DFT results

LaKCl₄ (space group P4/mmm); PET-MAD-S 1.6 (machine-learned potential); unit cell volume (6 atoms): 175.2 Å³
AlAgNiTi (space group F-43m); vdW-DF-cx; unit cell volume (Z = 4): 230.1 Å³
BaSi₇P₁₀ (space group P1); r²SCAN; unit cell volume: 371.1 Å³; number of atoms in the cell: 18
Sr8RuMn3O16 (space group I4/mmm); PBE+U; unit cell volume: 771.7 Å³; number of formula units Z: 2
Rh₂GeAs (space group P2₁/m); r²SCAN; unit cell volume (Z = 2): 122.7 Å³; volume per atom: 15.34 Å³
Co₇Sc₆Mg₁₆ (space group Fm-3m); PBE; unit cell volume (116 atoms): 2130 Å³
Pd₂RaBa₃O₆ (space group C2); GAM; unit cell volume (Z = 2): 455.7 Å³; volume per atom: 18.99 Å³
HfSi₃O₈ (space group Cmmm); PBEsol; unit cell volume (Z = 2): 215.3 Å³
Ti3TaN2 (space group Imm2); PET-OMat-S (machine-learned potential); unit cell volume: 156.0 Å³; number of formula units Z: 2
CdYKN₂ (space group P-4m2); PET-MAD-S 1.6 (machine-learned potential); unit cell volume: 113.0 Å³; number of formula units Z: 1
V₅Li₃O₈ (space group R-3m); r²SCAN; unit cell volume (hexagonal axes, Z = 3): 428.2 Å³; volume per atom: 8.920 Å³
Ir₁₀NbZr (space group C2/m); MACE-MPA-0 (machine-learned potential); unit cell volume (24 atoms): 363.6 Å³; volume per atom: 15.15 Å³